First-principles data

Cs9AlO4 in I4/mcm by r²SCAN+rVV10 => density 2.89 g/cm^3
hexagonal intermetallic AgZnAl4 in P63/mmc by r2SCAN => cell volume per atom 15.9 Å3/atom
LaYAlSi in Amm2 by r2SCAN => ⟨V_Bader⟩(La) 25.8 Å³, ⟨V_Bader⟩(Y) 18.9 Å³, ⟨V_Bader⟩(Al) 23.4 Å³, ⟨V_Bader⟩(Si) 34.4 Å³
trigonal intermetallic Y2Ni3PtGa2 in P3m1 by r2SCAN => width of the photon-energy range with hyperbolic dispersion 0.00 eV, interband ε2 averaged over 800–2500 nm 31